First-principles data

With r2SCAN meta-GGA, we obtain for LuNi₂B₂C in No. 139 a volume of the conventional unit cell of 124.8 Å³ and a number of formula units Z of 2.